DFT results

When CuCl2 in Pnnm is calculated with r²SCAN+rVV10, the cell volume V (12 atoms) is 253.9 Å³.

When HfZn2Ge (hafnium zinc germanide) in #123 is calculated with SevenNet-0 (machine-learned potential), the cell volume V (Z = 1) is 67.36 Å³.

We ran PW91 on TiHfC2 in P4/mmm and found that its cell volume V is 46.07 Å³, its number of formula units Z is 1 and its volume per atom is 11.52 Å³.

When Ni5MnO6 (nickel manganese oxide) in #164 is calculated with r²SCAN+U, the cell volume V (12 atoms) is 113.0 Å³.

When Ta3Ti2CN4 in P-6m2 is calculated with r²SCAN-L, the cell volume V (Z = 1) is 106.8 Å³ and the volume per atom is 10.68 Å³.

We ran HSE06 on AsHInRb in #186 and found that its cell volume V is 212.8 Å³, its number of atoms in the cell is 8 and its volume per atom is 26.60 Å³.

We ran r2SCAN on Pd4Cu3Bi in P4/mmm and found that its cell volume V (8 atoms) is 118.7 Å³.

We ran r²SCAN+rVV10 on RbBr3 in Pnma and found that its cell volume V (16 atoms) is 544.2 Å³ and its volume per atom is 34.01 Å³.

When Hf2Zn3Ga in Pmm2 is calculated with r2SCAN, the cell volume V (Z = 1) is 99.18 Å³.

We ran r2SCAN on Mn2Fe3Ni3 in R-3m (remark: doubtful) and found that its cell volume V (hexagonal axes, Z = 3) is 288.7 Å³ and its volume per atom is 12.03 Å³.

When CdGeIn2O6 in #187 is calculated with PET-OMat-S (machine-learned potential), the cell volume V is 136.9 Å³, the number of atoms in the cell is 10 and the volume per atom is 13.69 Å³.

We ran r2SCAN on Nb6Mo5Cu intermetallic in #71 and found that its cell volume V is 395.0 Å³ and its number of atoms in the cell is 24.

When Li4RhH4 (lithium rhodium hydride) in #87 is calculated with r2SCAN, the cell volume V is 159.1 Å³ and the number of atoms in the cell is 18.

When chalcopyrite copper gallium telluride is calculated with r²SCAN+D4, the cell volume V (16 atoms) is 431.4 Å³.

When Ba3Si4Te in #62 is calculated with r2SCAN, the cell volume V (32 atoms) is 1101 Å³ and the volume per atom is 34.41 Å³.

We ran r²SCAN+U on gallium ferrite in #8 and found that its cell volume V (Z = 8) is 434.4 Å³ and its volume per atom is 10.86 Å³.